Formula & Space group & Theory & Result \\
\hline
cubic CFeMn3 & Pm-3m & DFT-r2SCAN & cell volume (5 atoms) 60.75 Å³ \\
AgCuAl2 & Pmmm & DFT-PBEsol & cell volume 58.55 Å³; number of atoms in the cell 4 \\
hexagonal CoW & P63/mmc & DFT-PBEsol & cell volume (12 atoms) 152.8 Å³ \\
K2Au2SeS & Pmc21 & r²SCAN+SOC & cell volume 384.4 Å³; number of formula units Z 2 \\
Ba3TaNbO8 & R3m & DFT-PBEsol & cell volume (hexagonal axes, Z = 3) 673.2 Å³ \\
SrPbHfTiO6 & Pmmm & DFT-PBEsol & cell volume (Z = 1) 129.7 Å³ \\
orthorhombic As3LaZn3 & Pnma & r²SCAN+rVV10 & cell volume (Z = 4) 589.4 Å³; volume per atom 21.05 Å³ \\
LiAg3O2 & Amm2 & DFT (LDA) & cell volume 155.6 Å³; number of formula units Z 2 \\
cinnabar-type HgTe & - & DFT-r2SCAN & cell volume 196.6 Å³; number of atoms in the cell 6; volume per atom 32.77 Å³ \\
hexagonal CCrTi & P-62m & DFT-r2SCAN & cell volume (9 atoms) 91.44 Å³ \\
triclinic AgAsCu2O4 & P1 & r²SCAN+rVV10 & cell volume 980.0 Å³; number of formula units Z 10 \\
zinc blende MgS & - & HSEsol & cell volume 178.9 Å³; number of formula units Z 4 \\
tetragonal CdIn2Se4 & I-42m & PET-MAD-S 1.6 (machine-learned potential) & cell volume 407.3 Å³; number of formula units Z 2 \\
hexagonal MoO3 & P63 & DFT-HSE06 & cell volume (Z = 2) 98.32 Å³ \\
orthorhombic As2B3Sb & Imm2 & TM & cell volume 177.7 Å³; number of atoms in the cell 12 \\
triclinic Al5V5O20·H2O & P1 & DFT-r2SCAN & cell volume 614.8 Å³; number of atoms in the cell 33; volume per atom 18.63 Å³ \\
monoclinic SSeSn & C2/m & PET-MAD-S 1.6+D3(BJ) (machine-learned potential) & cell volume 295.6 Å³; number of formula units Z 4 \\
rhombohedral At2ClLa & R3m & r²SCAN+D3(BJ) & cell volume (hexagonal axes) 474.7 Å³; number of atoms in the cell 12 \\
monoclinic Ag4CdGe2S7 & Cc & r²SCAN+rVV10 & cell volume (Z = 4) 1244 Å³ \\
InMnOSe & P4/nmm & BEEF-vdW & cell volume (Z = 2) 175.5 Å³ \\
rhombohedral Hg5S3SeTe & R3m & Stillinger-Weber (force field) & cell volume (hexagonal axes) 815.0 Å³; number of atoms in the cell 30 \\
Y2ZnSn & P21/m & PET-OMat-S (machine-learned potential) & cell volume 207.7 Å³; number of formula units Z 2 \\
AlMoIrRh & Pmmm & PET-OMat-S (machine-learned potential) & cell volume 58.79 Å³; number of atoms in the cell 4 \\
tetragonal CdNaRbSe2 & I-4m2 & TPSS & cell volume 305.1 Å³; number of formula units Z 2; volume per atom 30.51 Å³ \\